First-principles data

hexagonal LiO [No. 194] by GGA-PBE → cell volume (8 atoms) 68.09 Å³
WGeSi [No. 107] by GGA-PBE → cell volume V (Z = 2) 87.33 Å³
Ta4C3P [Pm-3m] by LDA → volume of the conventional unit cell 95.60 Å³, number of atoms in the cell 8, volume per atom 11.95 Å³
In₂GaAlP₄ [No. 160] by PET-OMat-S (machine-learned potential) → volume of the unit cell (hexagonal axes) 565.6 Å³, number of formula units Z 3
Cs₃Bi [No. 225] by PBE+D3(BJ) → volume of the conventional unit cell (16 atoms) 795.3 Å³
Ag₂CuAl [No. 12] by GGA-PBEsol → volume of the unit cell 118.9 Å³, number of atoms in the cell 8
Ag₂Al₂SeS₃ [No. 5] by optB88-vdW → unit cell volume 359.2 Å³, number of formula units Z 2, volume per atom 22.45 Å³
zinc-blende GaP [F-43m] by r²SCAN → conventional cell volume 162.0 Å³, number of formula units Z 4, volume per atom 20.25 Å³
SrIrPdGe₂ [No. 119] by r²SCAN → cell volume V (10 atoms) 194.7 Å³, volume per atom 19.47 Å³
GaBAs₂ [No. 160] by GGA-PBEsol → volume of the unit cell (hexagonal axes) 216.0 Å³, number of atoms in the cell 12
Nb₂ZnIn [No. 123] by r²SCAN → unit cell volume 70.72 Å³, number of formula units Z 1, volume per atom 17.68 Å³
MoOCl2 [C2/m] by RPBE (remark: it relaxed far from the starting structure) → volume of the conventional unit cell 397.9 Å³, number of formula units Z 4